Calculated properties

Task: estimate the r²SCAN result for Ca2Pd5Zn2Ga [P4/mbm].
Answer: average QTAIM atomic volume of Ca 12.8 Å³, average QTAIM atomic volume of Pd 20.9 Å³, average QTAIM atomic volume of Zn 12.9 Å³ and average QTAIM atomic volume of Ga 15.1 Å³

Task: estimate the r2SCAN+U+rVV10 result for Rb3Mn2Cl7 [I4/mmm].
Answer: average QTAIM atomic volume of Rb 27.9 Å³, average QTAIM atomic volume of Mn 11.0 Å³ and average QTAIM atomic volume of Cl 31.2 Å³